Computed values

Within MACE-MPA-0 (machine-learned potential), the La-Ga compound La5Ga2 (Ibam) is found to have a cell volume of 849.5 Å³, a number of atoms in the cell of 28 and a volume per atom of 30.34 Å³. NaBr2Cl (P4/mmm) was studied in r²SCAN+rVV10, where its cell volume equals 125.6 Å³ and its number of formula units Z equals 1. Within rev-vdW-DF2, PtTa2S6 (platinum tantalum sulfide) (C2/m) is found to have a cell volume of 347.5 Å³ and a number of atoms in the cell of 18. Within r²SCAN, Zn2SiO4 phase II is found to have a cell volume of 316.7 Å³ and a number of formula units Z of 4. Within r²SCAN+rVV10, Zn5CN2 (P2221) is found to have a cell volume (Z = 6) of 651.8 Å³. Ti (R-3m) was studied in MEAM (force field), where its cell volume (hexagonal axes, 9 atoms) equals 158.6 Å³. Within PBE+D3(BJ), Mo3WSe8 (Pmm2) is found to have a cell volume of 236.8 Å³ and a number of formula units Z of 1. Within r²SCANh, In4NP2As (Pm) is found to have a cell volume of 185.9 Å³ and a number of atoms in the cell of 8. CuSnO2 (copper tin oxide) (P4mm) was studied in PBE+D3(BJ), where its cell volume equals 60.21 Å³ and its number of formula units Z equals 1. Within r²SCAN, the Y-Pd-Zn compound YPd5Zn2 (I4/mmm) is found to have a cell volume of 250.6 Å³ and a number of atoms in the cell of 16. In5AlAs2P4 (P1) was studied in GGA-PBEsol, where its cell volume (Z = 1) equals 303.0 Å³. NbMn3Te4 (niobium manganese telluride) (P-43m) was studied in r²SCAN, where its cell volume (8 atoms) equals 240.7 Å³. Sr3Al2Si2 (strontium aluminum silicide) (Immm) was studied in GGA-PBEsol, where its cell volume (14 atoms) equals 379.5 Å³ and its volume per atom equals 27.11 Å³. wolframite-type InVO4 was studied in GGA-PBEsol, where its cell volume (12 atoms) equals 131.7 Å³ and its volume per atom equals 10.98 Å³. the Ta-Ti-Ni compound Ta2Ti3Ni (R-3m) was studied in GGA-PBEsol, where its cell volume (hexagonal axes) equals 282.9 Å³ and its number of atoms in the cell equals 18. Hf2VC (hafnium vanadium carbide) (P63/mmc) was studied in PET-OMat-S (machine-learned potential), where its cell volume equals 127.6 Å³ and its number of atoms in the cell equals 8. Within r²SCAN, Sr4V4O11 (Pm) is found to have a cell volume (Z = 1) of 233.9 Å³. Within PET-OMat-S+D3(BJ) (machine-learned potential), RbPt2Se3 (rubidium platinum selenide) (R-3m) is found to have a cell volume (hexagonal axes) of 945.7 Å³ and a number of formula units Z of 6. Sc2Ni12P7 (P-6) was studied in r²SCAN, where its cell volume equals 246.3 Å³ and its number of atoms in the cell equals 21. Within GGA-PBEsol, Nb3Te4 (P63/m) is found to have a cell volume (Z = 2) of 354.7 Å³. Within GGA-PBEsol, the Cs-Rb-Hg compound Cs3RbHg4 (P1) is found to have a cell volume of 357.3 Å³ and a number of formula units Z of 1. InGaAlSbP4 (Pm) was studied in WC, where its cell volume (8 atoms) equals 183.1 Å³. the Sr-Hf-Cu compound SrHfCu10 (P6/mmm) was studied in GGA-PBEsol, where its cell volume equals 169.8 Å³, its number of formula units Z equals 1 and its volume per atom equals 14.15 Å³. ferroelectric orthorhombic HfO2 was studied in GGA-PBEsol, where its cell volume (12 atoms) equals 132.2 Å³.